Computed values

[HSE06+D3(BJ)] TiPtS3Se (P3m1, #156): net moment = 0.0 μB per atom
[DFT-r2SCAN] MgPdCuGe (F-43m, #216): energy of formation = -0.3 eV per atom
[r²SCAN+rVV10] plumbous oxide (Ibam, #72): bulk modulus = 29 GPa [expt.: PbO (phase not stated): bulk modulus 23.1 GPa]
[DFT-r2SCAN] La2ZnGe2 (C2/m, #12): resistivity times mean free path along worst axis = 54.5 ×10⁻¹⁶ Ω m², spin polarisation of current = 8 %
[r²SCAN+rVV10] Sr3Y3MgSe8 (R-3m, #166): computed band gap = 0.0 eV
[DFT-PBEsol] SnSi3CGe3 (R3m, #160): energy of formation = 0.2 eV per atom
[DFT-PBEsol] silver tetracyanoborate (P-43m, #215), under uniaxial strain of -3% in the [001] direction, other dimensions fixed: lowest optical phonon at the zone centre (negative if imaginary) = 16.84 cm⁻¹, mean electronic relative permittivity = 2.711, long-wavelength refractive index (mean over directions) = 1.646, birefringence (extraordinary less ordinary index) = -0.017
[r²SCAN+rVV10] P63/mmc BaAgSb(0001) with a Pm-3m HoMg(110) overlayer (remark: this method failed a lab check: work of separation): work of separation = 0.49 J/m²
[DFT-HSE06] Mg2Pt6C (Fm-3m, #225): density of states within about 0.2 eV of the Fermi level = 0.055 states/eV per atom
[DFT-r2SCAN] Y3Au2In3 (P-62m, #189): volume = 24 Å³ per atom
[DFT-r2SCAN] TbPd2Si2 (I4/mmm, #139): states at the Fermi level per eV per atom of its element (Tb 5d) = 0.57, states at the Fermi level per eV per atom of its element (Pd 4d) = 0.31, states at the Fermi level per eV per atom of its element (Si 3p) = 0.31
[DFT-r2SCAN] heidornite (Na2Ca3B5O8(SO4)2(OH)2Cl): elastic constant (C46) = -0.8 GPa
[DFT-r2SCAN] Na2Sc2TiS6 (C2/m, #12): nearest neighbours (Ti–S) = 2.45 Å, nearest neighbours (Sc–S) = 2.57 Å, nearest neighbours (Na–S) = 2.84 Å
[r²SCAN+rVV10] KPbYBr6 (P-31c, #163): electron mass (in the ab plane) = 7.2 m_e, electron mass (along c) = 6.8 m_e
[DD-RSH-CAM] 2H-zinc monoselenide, point defect Li_Zn (remark: further charges may be stable): transition level above valence band (+1/-1) = 0.21 eV, transition level below conduction band (+1/-1) = 2.90 eV
[DFT-PBEsol] Fe3PtNi2 (P3m1, #156), in the unit cell of Ru3PtNi2: mean distance to the nearest neighbour = 2.555 Å, mean distance from the Fe site to its 12 nearest neighbours = 2.633 Å